Computed values

| Crystal | Symmetry | Functional | Remark | Formation energy [eV/atom] | experimental value |
|---|---|---|---|---|---|
| PdTe2 | P-3m1 | r2SCAN+rVV10 | - | -0.3 | formation enthalpy = -75.75 kJ/mol (298.15 K, solution calorimetry) |
| Pb4 Pd1 Se4 | P-43m, no. 215 | r2SCAN+rVV10 | - | -0.5 | - |
| Ir2 Ti1 W1 | P4/mmm, no. 123 | PET-MAD-S 1.6 (machine-learned potential) | - | -0.6 | - |
| Al1 B2 N3 | Cmc2_1, no. 36 | revPBE | doubtful: it includes the strain energy of another functional's geometry | -1.0 | - |